Calculated properties

| Compound | Symmetry | Case | Theory | Result |
|---|---|---|---|---|
| BiInSe2 | C2/m | - | r²SCAN+rVV10 | cell volume per atom 30.1 Å^3/atom |
| NbS2Br2 | C2/m | at 300 K | r²SCAN+rVV10 | median group speed of heat-carrying modes in the direction of poorest heat conduction 1.3 km/s; τ_median of heat carriers along the axis of smallest κ 35 ps |
| ZnIn2TiO6 | R3 | - | r²SCAN+rVV10 | net spin moment 0.00 μB/atom |
| MnFe8Pd2Ni | Pmm2 | uniaxially strained by +2.4% along [001] | r²SCAN | DOS within ~0.4 eV of E_F 0.741 states/eV per atom; electron spin polarization in an energy window around E_F -58.00 %; max. atomic spin moment m_s 3.206 μB |
| BaAg2InTe4 | I-42m | - | r²SCAN+rVV10 | shortest In–Te bond length 2.80 angstrom; shortest Ag–Te bond length 2.83 angstrom; shortest Ba–Te bond length 3.56 angstrom |
| CuRhGeS4 | Imma | - | r²SCAN | average net Bader charge per Cu atom 0.59 e; average net Bader charge per Rh atom 0.64 e; average net Bader charge per Ge atom 1.38 e; average net Bader charge per S atom -0.65 e |
| K7Au5Sb4O16 | P2 | - | r²SCANh | theoretical electronic band gap 2.13 eV |
| Ba2Cu2NpSe5 | C2/m | - | r²SCAN+rVV10 | energy offset ΔE to the next same-spin valence band 0.01 eV |
| Ti3WAl2 | P4/mmm | - | PBEsol | DOS within ~0.4 eV of E_F 0.729 states/eV per atom |
| ZnO | P3m1 | biaxially strained by -1.2% in the (0001) plane | PET-OMat-S (machine-learned potential) | minimum optical phonon frequency ω_min at the Γ point (imaginary modes negative) 57.67 cm^-1 |
| LaMg3Ge2 | C2/m | - | r²SCAN | average net Bader charge per La atom 1.38 e; average net Bader charge per Mg atom 1.32 e; average net Bader charge per Ge atom -2.68 e |
| W2TeSe3 | Pm | - | HSE06 | theoretical bandgap in the monolayer limit 0.31 eV |
| Li2CdSiO4 | Pmn21 | holes | r²SCAN + SOC | thermoelectric power at 600 K and a carrier density of 1e+18 cm⁻³ 815 μV K⁻¹; thermoelectric power at 600 K and a carrier density of 1e+19 cm⁻³ 617 μV K⁻¹; thermoelectric power at 600 K and a carrier density of 1e+20 cm⁻³ 419 μV K⁻¹; thermoelectric power at 600 K and a carrier density of 1e+21 cm⁻³ 224 μV K⁻¹ |
| Pd5InSe2 | I4/mmm | - | r²SCAN+rVV10 | bulk modulus B 60 GPa |
| ZnSnSb2 | I-42d | Sb antisite on the Sn site, growth conditions giving the lowest defect formation energy | r²SCAN+rVV10 with HSE06 band edges | defect formation energy at the valence band maximum (q = +1) 0.42 eV; defect formation energy at the valence band maximum (q = 0) 0.81 eV |
| B1 NaH | - | electrons | HSE06 + SOC | thermoelectric power at 900 K and a carrier density of 1e+18 cm⁻³ -687 μV K⁻¹; thermoelectric power at 900 K and a carrier density of 1e+19 cm⁻³ -489 μV K⁻¹; thermoelectric power at 900 K and a carrier density of 1e+20 cm⁻³ -294 μV K⁻¹; thermoelectric power at 900 K and a carrier density of 1e+21 cm⁻³ -120 μV K⁻¹ |
| tetragonal rutile SnO2 | - | Pt substituting for Sn, growth conditions giving the lowest defect formation energy | r²SCAN with HSE06 band edges | defect formation energy at the valence band maximum (q = +2) -0.97 eV; defect formation energy at the valence band maximum (q = +1) -0.70 eV; defect formation energy at the valence band maximum (q = 0) 0.52 eV |
| YMn2GeN | Cmcm | - | r²SCAN | average atomic basin volume of yttrium from Bader analysis 14.5 Å³; average atomic basin volume of manganese from Bader analysis 12.7 Å³; average atomic basin volume of germanium from Bader analysis 21.0 Å³; average atomic basin volume of nitrogen from Bader analysis 14.3 Å³ |
| V2MoS4Se2 | P3m1 | - | rev-vdW-DF2 | theoretical electronic band gap 0.00 eV |
| scheelite YNbO4 | - | - | PBEsol | minimum optical phonon frequency ω_min at the Γ point (imaginary modes negative) 102.1 cm^-1; average ε_∞ 4.862; long-wavelength refractive index n_∞ averaged over polarisation directions 2.205; birefringence (n_e − n_o) -0.065 |
| Sr5Zn3 | I4/mcm | - | r²SCAN | shear modulus μ 11.4 GPa; Young's modulus E 29.0 GPa; ν 0.28; volumetric mass density 3.66 g/cm³; bulk modulus B 21.8 GPa; universal anisotropy 0.19 |
| LiZnBN2 | I-4m2 | - | r²SCAN | Debye temperature Θ_D from the average sound velocity 444.1 K |
| Ti5Zn | P4/mmm | - | PBEsol | minimum optical phonon frequency ω_min at the Γ point (imaginary modes negative) 98.25 cm^-1; phonon-induced electrical resistivity parallel to the basal plane at room temperature 69.50 μΩ·cm; 300 K lattice-scattering resistivity along c 96.02 μΩ·cm; electron-phonon interaction constant lambda 1.146; 300 K electron mean free path 1.544 nm |
| KMg4Bi3 | R-3m | - | HSE06 | m_e* 0.07 m_e |